crystal & symmetry & method & result \\
\hline
neptunium diselenide (NpSe$_{2}$) & #63 & r²SCAN & cell volume V (Z = 4) 307.4 Å³ \\
Ag4Cd2SiGeSe4Te4 & C2 & HSE & volume of the unit cell (32 atoms) 935.3 Å³ \\
TiHf$_{2}$B$_{6}$ & #191 & GGA-PBEsol & unit cell volume (9 atoms) 83.94 Å³ \\
1T-SnSSe & - & PBE+D3 & volume of the conventional unit cell 74.89 Å³; number of atoms in the cell 3 \\
Tl$_{2}$Cu$_{2}$MnBr$_{6}$ & #12 & r2SCAN+U+rVV10 & unit-cell volume (22 atoms) 613.6 Å³ \\
HfNbN$_{2}$ & #187 & PET-OMat-S (machine-learned potential) & unit-cell volume 45.02 Å³; number of atoms in the cell 4 \\
GeSn3TeSe3 & Immm & r²SCAN & unit cell volume 888.0 Å³; number of formula units Z 4 \\
Ge$_{3}$C$_{5}$ & #8 & optB88-vdW & unit cell volume (16 atoms) 210.4 Å³ \\
Cu2Au7 & P-31m & HSE & cell volume V 148.8 Å³; number of atoms in the cell 9 \\
La$_{4}$AsS$_{7}$ & #115 & SG4 & volume of the unit cell (12 atoms) 261.0 Å³; volume per atom 21.75 Å³ \\
LaMn3Rh3P4 & P-6m2 & PET-OMat-S (machine-learned potential) & cell volume (Z = 1) 155.5 Å³ \\
CaPtBi & #216 & r2SCAN+rVV10 & volume of the unit cell (Z = 4) 303.4 Å³ \\